Computed values

We ran r²SCAN+rVV10 on rhombohedral ScInS3 (R3m) and found that its conventional cell volume (hexagonal axes, Z = 3) is 349.1 Å³.
When orthorhombic AcLuSe3 (Cmcm) is calculated with r2SCAN meta-GGA, the conventional cell volume (Z = 4) is 560.3 Å³.
When monoclinic InGaAl2P4 (Pm) is calculated with optB88-vdW, the unit-cell volume is 360.6 Å³ and the number of formula units Z is 2.
We ran GAM on L10 NiFe (P4/mmm) (remark: not the ground state) and found that its unit-cell volume is 23.42 Å³ and its number of formula units Z is 1.
We ran r2SCAN meta-GGA on ScNi2In (Fm-3m) and found that its cell volume is 240.8 Å³, its number of formula units Z is 4 and its volume per atom is 15.05 Å³.
When orthorhombic ScNbO4 (Cmc21) is calculated with HSE06 hybrid DFT, the cell volume V is 303.3 Å³ and the number of formula units Z is 4.
When zincblende MgTe is calculated with SevenNet-l3i5+D3(BJ) (machine-learned potential), the unit cell volume (Z = 4) is 263.6 Å³.
We ran r²SCAN+U+rVV10 on triclinic Ni9O10 (P-1) and found that its cell volume V (19 atoms) is 176.9 Å³.
We ran r2SCAN meta-GGA on La2Ni6Zn11 (R-3m) and found that its conventional cell volume (hexagonal axes) is 844.7 Å³ and its number of formula units Z is 3.
When orthorhombic Ag7Po6 (Pmm2) is calculated with r2SCAN meta-GGA, the cell volume (Z = 1) is 364.5 Å³ and the volume per atom is 28.04 Å³.
When tetragonal SrCu2O2 (I41/amd) is calculated with SevenNet-l3i5 (machine-learned potential), the cell volume V is 300.9 Å³, the number of atoms in the cell is 20 and the volume per atom is 15.04 Å³.
We ran DFT (PBEsol) on tetragonal Ba4Mn2Nb2O11 (I4/mmm) and found that its unit cell volume is 536.9 Å³, its number of atoms in the cell is 38 and its volume per atom is 14.13 Å³.
We ran DFT (PBEsol) on NaAlSi2O6 jadeite and found that its cell volume V (40 atoms) is 410.3 Å³ and its volume per atom is 10.26 Å³.
When cubic Ir4ZrGa3 (Im-3m) is calculated with PET-MAD-S 1.6 (machine-learned potential), the volume of the unit cell is 240.1 Å³, the number of formula units Z is 2 and the volume per atom is 15.00 Å³.
We ran r²SCAN+rVV10 on Na2MgSnTe4 (I-4) and found that its volume of the unit cell (16 atoms) is 576.6 Å³.
When rhombohedral LuZnPO (R-3m) is calculated with MACE-MPA-0 (machine-learned potential), the unit cell volume (hexagonal axes) is 384.3 Å³ and the number of formula units Z is 6.
When tetragonal PdO (P42/mmc) is calculated with r2SCAN meta-GGA, the cell volume is 50.04 Å³, the number of atoms in the cell is 4 and the volume per atom is 12.51 Å³.
We ran MACE-MPA-0 (machine-learned potential) on trigonal AgIn (P-3m1) and found that its cell volume V (Z = 2) is 87.31 Å³ and its volume per atom is 21.83 Å³.
We ran r²SCAN+U on tetragonal BaCaTi2O5 (P4/mmm) and found that its unit cell volume is 115.7 Å³ and its number of atoms in the cell is 9.
We ran DFT (PBEsol) on TaNbV2O10 (Pm) and found that its unit-cell volume (14 atoms) is 174.2 Å³.
When rhombohedral Rh4CuAl3 (R-3m) is calculated with r2SCAN meta-GGA, the unit-cell volume (hexagonal axes) is 313.0 Å³ and the number of atoms in the cell is 24.
When BaCaSnBiO6 (F-43m) is calculated with OFR2, the unit cell volume (Z = 4) is 595.1 Å³.
When B2 NiSi (Pm-3m) is calculated with MACE-MPA-0 (machine-learned potential), the unit cell volume (2 atoms) is 22.26 Å³.
We ran MS2 on eulytite (Bi4Si3O12) and found that its unit cell volume is 1086 Å³ and its number of atoms in the cell is 76.